Calculated properties

InVO4 (Cmcm); HSE06; calculated lowest direct bandgap: 4.70 eV; calculated E_g (with SOC): 4.70 eV
PtInGa2 (Cmcm, orthorhombic); r²SCAN; G: 42.7 GPa; Young's modulus: 113 GPa; ν: 0.33; mass density: 10.3 g/cm³; hydrostatic bulk modulus: 108 GPa; universal anisotropy index A^U: 1.2